| Crystal | Symmetry | Case | Method | Volume [Å^3/atom] |
|---|---|---|---|---|
| CaCoPdSi2 | I-4m2, No. 119 | - | r2SCAN | 16.3 |
| KPu2Cl6 | P-31m | - | r2SCAN+rVV10 | 32.3 |
| Ga2NSb | P3m1, No. 156 | at a pressure of 10 GPa | TPSS | 16.6 |
| Sc3TiAs4 | Cmmm | - | r2SCAN | 19.6 |